Simulation summary

Q: What does r²SCAN give for Ca10(AsO4)6(O2) (P-3)?
A: The hole self-trapping energy is 1.62 eV, the separation between the STH level and the top of the valence band is 3.18 eV and the O-centered hole polaron level depth is 3.18 eV.

Q: What does r²SCAN give for BaLi<sub>2</sub>GeS<sub>4</sub> (I-42m, No. 121) (remark: no self-trapped carrier was found)?
A: The hole self-trapping energy is 0.00 eV.

Task: estimate the r²SCAN result for InCd<sub>2</sub>CuS<sub>4</sub> (I-42m, No. 121) (remark: no self-trapped carrier was found).
Answer: hole self-trapping energy 0.00 eV